Simulation summary

| crystal | space group | theory | remark | static dielectric constant | lab value |
|---|---|---|---|---|---|
| Zn3Zr2TiN6 | P31m | r2SCANh | - | 52 | - |
| Pd₄Sb₄Ti₃ | I4̄2m | DFT (r2SCAN) | - | 24 | - |
| AlBiHRb | P3m1 | SG4 | doubtful | 15 | - |
| chalcopyrite zinc tin diphosphide | I4̄2d | r2SCANh | - | 12 | static permittivity 10 (chalcopyrite, 300 K) |